Compound  Space group  Theory  Result
CdSnAsP  Cc, #9  r2SCAN + SOC  valence split off energy 0.19 eV; valence spin splitting 5 meV; valence spin splitting coefficient α 0.72 eV Å; conduction spin splitting 4 meV; conduction spin splitting coefficient α 0.57 eV Å
GaAl2As3  Cc, #9  r2SCAN + SOC  valence split off energy 0.30 eV; valence spin splitting 0.00 meV; conduction spin splitting 0.00 meV
MgScAlS4  Imma, #74  r2SCAN + SOC  valence split off energy 0.086 eV; valence spin splitting 0.00 meV; valence spin splitting coefficient α 0.00 eV Å; conduction spin splitting 0.00 meV; conduction spin splitting coefficient α 0.00 eV Å
LiCuI2  I-42d, #122  r2SCAN + SOC  valence split off energy 0.32 eV; valence spin splitting 0.00 meV; valence spin splitting coefficient α 0.06 eV Å; conduction spin splitting 0.00 meV
Rb3LaY2S6  C2/m, #12  r2SCAN + SOC  valence split off energy 0.11 eV; valence spin splitting 0.00 meV; valence spin splitting coefficient α 0.00 eV Å; conduction spin splitting 0.00 meV; conduction spin splitting coefficient α 0.00 eV Å
Sr2HgAs2  Cmc21  r2SCAN + SOC  valence split off energy 0.23 eV; valence spin splitting 0.00 meV; valence spin splitting coefficient α 0.32 eV Å; conduction spin splitting 0.00 meV; conduction spin splitting coefficient α 0.31 eV Å
SrCu2Te2  P-3m1  r2SCAN + SOC  valence split off energy 0.50 eV; valence spin splitting 0.00 meV; valence spin splitting coefficient α 0.00 eV Å; conduction spin splitting 0.00 meV; conduction spin splitting coefficient α 0.00 eV Å
YCu3Te3  R-3, #148  r2SCAN + SOC  valence split off energy 0.57 eV; valence spin splitting 0.00 meV; valence spin splitting coefficient α 0.00 eV Å; conduction spin splitting 0.00 meV; conduction spin splitting coefficient α 0.00 eV Å
potassium hexafluorophosphate (KPF6)  Fm-3m, #225  r2SCAN + SOC  valence split off energy 0.034 eV; valence spin splitting 0.00 meV; valence spin splitting coefficient α 0.00 eV Å; conduction spin splitting 0.00 meV; conduction spin splitting coefficient α 0.00 eV Å